According to r2SCAN, NiBiSb (space group Pmn21) has a nearest neighbours (Ni–Sb) of 2.53 Å and a nearest neighbours (Ni–Bi) of 2.65 Å.
At the r2SCAN level, HgBa2F6 (space group Immm, orthorhombic) shows a nearest neighbours (Hg–F) of 2.41 Å and a nearest neighbours (Ba–F) of 2.63 Å.